Calculated properties

La2Ru5B4 in Fmmm, no. 69 was studied in r2SCAN, where its unscreened plasma energy of free electrons equals 3.01 eV, its least unscreened plasma energy over polarisations equals 2.67 eV, its lowest plasmon equals 13.20 eV, its sunlight absorbed by an opaque piece equals 45 %, its daylight through a 10 nm film equals 30 % and its width of hyperbolic range equals 0.00 eV.
TaAl12 in Im-3, no. 204 was studied in r2SCAN, where its unscreened plasma energy of free electrons equals 3.69 eV, its lowest plasmon equals 16.44 eV, its plasmonic quality −ε1/ε2 at 633 nm equals 0.47, its sunlight absorbed by an opaque piece equals 27 %, its daylight through a 10 nm film equals 10 % and its mean interband ε2 from 800 to 2500 nm equals 82.
Ba2Pt8Ge in Amm2, no. 38 was studied in r2SCAN, where its unscreened plasma energy of free electrons equals 3.03 eV, its least unscreened plasma energy over polarisations equals 2.69 eV, its plasmonic quality −ε1/ε2 at 633 nm equals 0.16, its sunlight absorbed by an opaque piece equals 40 %, its daylight through a 10 nm film equals 22 % and its width of hyperbolic range equals 0.00 eV.
Within r2SCAN, Pd3Pt4Ge in I4/mmm is found to have a unscreened plasma energy of free electrons of 3.58 eV, a least unscreened plasma energy over polarisations of 2.72 eV, a lowest plasmon of 22.08 eV, a plasmonic quality −ε1/ε2 at 633 nm of 0.72, a sunlight absorbed by an opaque piece of 29 % and a daylight through a 10 nm film of 20 %.